First-principles data

compound	space group	functional	result
Ti2Hf3Sc	Amm2	r2SCAN+SOC	cell volume 249.8 Å³; number of formula units Z 2; volume per atom 20.82 Å³
Ag2PbCuF8	P-1	r2SCAN	unit cell volume 176.2 Å³; number of atoms in the cell 12